Simulation summary

According to r2SCAN+rVV10, Cs2GeI4Cl2 (space group I4/mmm) has a theoretical band gap Eg of 0.00 eV.